SrPbZnI₆ (P1) by r2SCAN+rVV10 => unit cell volume 377.9 Å³, number of atoms in the cell 9
Ba₂Y(BO₃)₂Cl (P2₁/m) by r2SCAN => volume of the unit cell 384.2 Å³, number of formula units Z 2
RhPt₂ (Pnma) by PBE => cell volume (12 atoms) 181.4 Å³
PbCd₄Se₅ (C2/m) by SevenNet-l3i5 (machine-learned potential) => unit cell volume (Z = 2) 497.4 Å³
La₅CuTi₃O₁₅ (P3c1) by r2SCAN+U => unit cell volume (Z = 2) 586.1 Å³
RuAl₂ (I4/mmm) by PBEsol => unit cell volume 82.41 Å³, number of atoms in the cell 6, volume per atom 13.74 Å³
calcite-type InBO3 (R-3c) by MS1 => unit cell volume (hexagonal axes) 319.9 Å³, number of atoms in the cell 30, volume per atom 10.66 Å³
K₂TcBr₆ (Fm3̄m) by r2SCAN+rVV10 => conventional cell volume (36 atoms) 1090 Å³